Calculated properties

According to GFN1-xTB (tight binding), Al5As4Sb (Imm2, orthorhombic) has a unit cell volume of 446.8 Å³, a number of atoms in the cell of 20 and a volume per atom of 22.34 Å³. At the PBE level, SnPbSi3Ge5 (Cm, monoclinic) shows a unit cell volume of 506.7 Å³ and a number of atoms in the cell of 20. According to HSE06+D3(BJ), ZrTiS6 (P-1) has a unit cell volume (16 atoms) of 297.0 Å³. At the PBE level, LiAg3Ir2O6 (C2/m, monoclinic) shows a unit cell volume (24 atoms) of 314.1 Å³. At the PET-OMAD-S (machine-learned potential) level, Ga2Al2PAs3 (P-4m2, tetragonal) shows a unit cell volume (8 atoms) of 177.3 Å³. At the PBEsol level, Cd3HgSe2Te2 (P3m1, trigonal) shows a unit cell volume of 249.7 Å³ and a number of formula units Z of 1. At the GFN1-xTB (tight binding) level, GaAlP2 (P-4m2, tetragonal) shows a unit cell volume of 87.62 Å³ and a number of formula units Z of 1. At the PET-OMat-S (machine-learned potential) level, hexagonal Ta5Si3 (P6_3/mcm, hexagonal) shows a unit cell volume of 258.1 Å³ and a number of atoms in the cell of 16. According to r2SCAN, NaLiMgSe2 (P3m1, trigonal) has a unit cell volume (5 atoms) of 110.8 Å³ and a volume per atom of 22.16 Å³. At the PBE+D3(BJ) level, Li3Ag (Fm-3m, cubic) shows a unit cell volume of 246.4 Å³ and a number of formula units Z of 4. At the WC level, B2NP (R3m) shows a unit cell volume (hexagonal axes) of 106.2 Å³ and a number of formula units Z of 3. According to r2SCAN, Ga2Al4P3As3 (P3m1) has a unit cell volume of 259.1 Å³ and a number of atoms in the cell of 12. At the r2SCAN level, CaLaMgSbO6 (Pc, monoclinic) shows a unit cell volume of 246.0 Å³, a number of atoms in the cell of 20 and a volume per atom of 12.30 Å³. According to r2SCAN, Pd15P2 (R-3, rhombohedral) has a unit cell volume (hexagonal axes, Z = 3) of 762.4 Å³. According to optPBE-vdW, CsVCl6 (F-43m, cubic) has a unit cell volume (Z = 4) of 1025 Å³. At the r2SCAN level, ThVO4Cl (C2/m) shows a unit cell volume (Z = 4) of 489.2 Å³ and a volume per atom of 17.47 Å³.